[WC] K₂PdBr₄ (space group P4/mmm, no. 123), +1% uniaxial deformation along [001]: energy relative to the unstrained cell = 0.150 meV/atom, uniaxial stress, positive in tension = 0.164 GPa
[DFT (PBEsol)] 2H-LiNbS₂, -1.5% [0001] uniaxial strain, lateral dimensions fixed: energy relative to the unstrained cell = 1.794 meV/atom, uniaxial stress, positive in tension = -2.167 GPa
[PET-MAD-S 1.6 (machine-learned potential)] gamma TiAl, ε_biax = +3% in the (001) plane, all other strains zero: energy relative to the unstrained cell = 21.49 meV/atom, mean in-plane stress, positive in tension = 6.668 GPa
[Stillinger-Weber (force field)] Zn₂STe (space group R3m, no. 160), +0.75% equibiaxial strain in (0001): energy relative to the unstrained cell = 1.681 meV/atom, mean in-plane stress, positive in tension = 1.450 GPa